Simulation summary

formula & symmetry & case & method & remark & result \\
\hline
Ag3In2Ga2 & C2/m & - & r²SCAN & - & imaginary part of the interband dielectric function at 0.5 eV 77; imaginary part of the interband dielectric function at 0.75 eV 57; imaginary part of the interband dielectric function at 1 eV 45; imaginary part of the interband dielectric function at 1.25 eV 39; imaginary part of the interband dielectric function at 1.5 eV 42; imaginary part of the interband dielectric function at 2 eV 28 \\
Na₂PtO₂(010) on YScO₃(001), fit 4 & - & - & r²SCAN+rVV10 with HSE06 band edges & - & valence-band edge of the film above that of the substrate 1.38 eV; conduction-band edge of the film above that of the substrate -1.74 eV \\
tetragonal CaMnPtGe₂ & #119 & - & r²SCAN with spin–orbit coupling & - & MAE/V 1.63 MJ/m³; magnetocrystalline anisotropy (MCA) 0.94 meV per magnetic atom \\
cinnabar (HgS) & P3221 & - & r²SCAN+rVV10 & - & mean Bader effective charge QB of Hg 0.58 e; mean Bader effective charge QB of S -0.58 e \\
Mn3Cr5Fe3Si5 & R3m & +3% biaxial strain in the (0001) plane, other dimensions held & GGA-PBEsol & doubtful & total magnetic moment per atom 0.03 μB per atom \\
orthorhombic NbMo₂Ru & #40 & - & GGA-PBEsol & - & D(E) averaged from about 0.2 eV below to about 0.2 eV above EF 0.953 states/eV per atom; Hill-averaged shear modulus GH 109.8 GPa; modulus of elasticity (Hill average) 289.8 GPa; VRH Poisson's ratio 0.320; polycrystalline longitudinal elastic wave velocity vl 6.329 km s⁻¹; polycrystalline transverse sound velocity 3.259 km s⁻¹ \\
SnGe3 & Imm2 & - & GGA-PBEsol & - & V/N 25.6 Å³ per atom \\
rhombohedral CaPdCuZn & #160 & - & GGA-PBEsol & - & V/N 19.0 Å³ per atom \\
tetragonal CaB₂C₂ & #140 & free carriers (electrons) & HSE06 with spin–orbit coupling & - & thermoelectric power at 600 K and a carrier density of 1e+18 cm⁻³ -590 uV/K; thermoelectric power at 600 K and a carrier density of 1e+19 cm⁻³ -392 uV/K; thermoelectric power at 600 K and a carrier density of 1e+20 cm⁻³ -204 uV/K; thermoelectric power at 600 K and a carrier density of 1e+21 cm⁻³ -73 uV/K \\
BaYAgSe3 & Cmcm & Se vacancy, site 8f at 0 0.36 0.05 & r²SCAN+rVV10 with HSE06 band edges & further charges may be stable & emission linewidth at room temperature for electron capture by the +1 charge state 0.39 eV \\
orthorhombic SrNiIn₂ & #63 & - & r²SCAN & - & elastic shear modulus 20.2 GPa; E 54.0 GPa; Poisson's ratio σ 0.34; density 6.29 g cm⁻³; B 54.7 GPa; universal anisotropy index A^U 1.3 \\
monoclinic Mg₃Rh₄B₂ & #10 & - & r²SCAN & - & unscreened free-carrier plasma energy ħω_p 3.94 eV; lowest principal unscreened plasma frequency 3.71 eV; lowest volume plasmon energy Ep 15.29 eV; −ε1/ε2 at 633 nm 0.02; total solar absorptance of an opaque surface 43 %; luminous transmittance of a 10 nm thick film 27 % \\
tetragonal MgHg₂CdS₄ & #121 & at 300 K & r²SCAN+rVV10 & - & median mean free path of heat-carrying phonons 6.2 nm; median group velocity of heat-carrying phonons 1.4 km s⁻¹; median heat-carrier lifetime 4.3 ps \\
tetragonal MnCu₂Zn & #123 & -1% biaxial strain in the (001) plane & HSE & - & calculated band gap Eg 0.00 eV \\
tetragonal (NH₄)₃KCu₂Cl₈·4H₂O & #81 & - & r²SCAN+U+rVV10 & - & Cu NQCC (absolute value) 85.5 MHz; highest Cu NQR frequency 43.0 MHz \\
monoclinic C₆H₈Cl₂N₂Pd & #13 & - & r²SCAN+rVV10 & - & 46 component of the elastic stiffness tensor in Voigt notation -0.1 GPa \\